1. SrCaN12 (space group F222): TPSS (remark: doubtful: it includes the strain energy of another functional's geometry) ΔE_f -0.1 eV atom⁻¹
2. beta-MnS (space group F-43m): vdW-DF-cx ΔE_f -0.6 eV atom⁻¹ [expt.: formation enthalpy = -47.6 kcal/mol (β, sphalerite, 298 K)]
3. LiPaTiSe4 (space group Imma): r2SCAN+rVV10 ΔE_f -1.5 eV atom⁻¹
4. BaSr3O3 (space group R3m): PBEsol ΔE_f -2.2 eV atom⁻¹